First-principles data

Task: estimate the a hydrogen-like model (on r2SCAN's band mass) result for Be-site Li in Be2Sn2AsP3 in #5 (remark: a hydrogen-like estimate).
Answer: deepest defect transition level, from the nearer of the VBM and CBM 0.03 eV and dopant acceptor ionization energy E_A − E_V 0.03 eV

Q: What does a hydrogen-like model (on r2SCAN+rVV10's band mass) give for interstitial H in MgHg3S4 in P-43m (remark: a hydrogen-like estimate)?
A: The deepest defect transition level, from the nearer of the VBM and CBM is 0.01 eV and the donor CTL below the CB minimum is 0.01 eV.